We ran DFT (r2SCAN) on InNb3Zr2 in P4/mmm, No. 123 and found that its magnetization M is 0.00 μB per atom.